Calculated properties

| formula | space group | theory | result |
|---|---|---|---|
| At$_{2}$BrCl$_{5}$ | Cm | rVV10 | cell volume 508.1 Å³; number of atoms in the cell 16 |
| La2MnGa10 | I4/mmm | r2SCAN | cell volume (26 atoms) 507.0 Å³; volume per atom 19.50 Å³ |
| Ta4Si3C | Pm-3m | MACE-MPA-0 (machine-learned potential) | cell volume 118.7 Å³; number of atoms in the cell 8 |
| TiMn$_{2}$Sn | Ama2 | PBEsol | cell volume 231.9 Å³; number of atoms in the cell 16 |
| HfSnO$_{4}$ | I4$_{1}$/a | PBE | cell volume (24 atoms) 279.0 Å³ |
| TiNbN$_{2}$ | P4/mmm | PBEsol | cell volume 39.84 Å³; number of atoms in the cell 4 |
| AlAuCaSi2 | No. 119 | HSE06 | cell volume 187.3 Å³; number of formula units Z 2 |
| Te | P3121 | PET-OMat-S+D3(BJ) (machine-learned potential) | cell volume (3 atoms) 98.21 Å³ |
| Mg$_{2}$Ga$_{2}$(CN$_{2}$)$_{5}$ | P$\bar{1}$ | r2SCANh | cell volume 211.1 Å³; number of atoms in the cell 19 |
| CaYNiTaO$_{6}$ | Pc | r2SCAN+U | cell volume (20 atoms) 234.2 Å³ |
| Ba$_{3}$Ca$_{2}$Mg$_{3}$ | Immm | r2SCAN | cell volume 681.3 Å³; number of formula units Z 2 |
| Mo$_{2}$WRu$_{4}$Co | C2/m | r2SCAN | cell volume (16 atoms) 223.6 Å³; volume per atom 13.98 Å³ |
| MgSe$_{2}$ | R$\bar{3}$m | SCAN | cell volume (hexagonal axes, Z = 3) 220.8 Å³ |
| cobalt metaborate | C2/c | r2SCAN+U | cell volume (28 atoms) 220.6 Å³; volume per atom 7.880 Å³ |
| Ta$_{6}$NbW | Cmmm | r2SCAN | cell volume (16 atoms) 283.5 Å³ |
| PdNi | R$\bar{3}$m | EAM (force field) | cell volume (hexagonal axes) 79.22 Å³; number of atoms in the cell 6 |